Simulation summary

We ran DFT (r2SCAN) on Ba₃TaO₄(AsO₄) (R3m) and found that its total magnetic moment per formula unit is 0.00 μB.

We ran r2SCAN+rVV10 on CuAl2-type Ta₂Ni and found that its magnetic moment is 0.00 μB/formula unit.

We ran DFT (r2SCAN) on Ti₃GeN₂ (P6₃/mmc) and found that its net moment is 0.00 μB per formula unit.

When K₃Au₃Sb₂ (R3̄m) is calculated with DFT (r2SCAN), the total spin moment per formula unit is 0.00 μB.

We ran hybrid DFT (HSE06) on Ba2ThMn2As4 (C2/m) and found that its magnetic moment is 0.00 μB/formula unit.

When MnGeO₂ (C2/m) is calculated with rev-vdW-DF2 (remark: another spin order may be lower), the net magnetic moment is 4.63 μB per formula unit.

When AgGaGe₂Se₆ (Cc) is calculated with r2SCAN+rVV10, the magnetic moment is 0.00 μB/formula unit.

When chromium monosulfide (CrS) (P4/nmm) is calculated with r2SCANh, the total spin moment per formula unit is 0.00 μB.

When Pt2Si3 (P63/mmc) is calculated with DFT (r2SCAN), the magnetic moment per formula unit is 0.00 μB.

When Ni₂₂ZnB₆ (Fm3̄m) is calculated with DFT-PBEsol, the net moment is 0.00 μB per formula unit.

We ran DFT (r2SCAN) on ZrNiCu2 (C2/m) and found that its net magnetic moment is 0.00 μB per formula unit.

When C1b MnPtSn is calculated with PW91, the magnetic moment is 3.54 μB per formula unit.

We ran DFT-PBEsol on Mn₂Hg₂SeTe₃ (Cm) (remark: doubtful: it relaxed to a cell whose proportions differ from the given one's by over 8%; another spin order may be lower) and found that its magnetic moment is 9.83 μB/formula unit.

We ran DFT (r2SCAN) on BiBe₂₆Se₂₇ (F4̄3m) and found that its total magnetic moment is 0.00 μB/formula unit.

When YFeOSe₂ (C2/m) is calculated with HISS (remark: doubtful: the cell isn't fully relaxed; another spin order may be lower), the net moment is 2.17 μB/formula unit.

We ran DFT-PBEsol on MnRu4Ga3 (R-3m) (remark: not the ground state) and found that its total magnetic moment is 2.25 μB/formula unit.